Simulation summary

| Compound | Symmetry | Theory | Remark | Total magnetic moment [μB/formula unit] |
|---|---|---|---|---|
| tetragonal TaFePtPd | I-4m2 | mBEEF | another spin order may be lower | 2.02 |
| cubic antiperovskite Na$_{3}$OCl | - | DFT (r2SCAN) | - | 0.00 |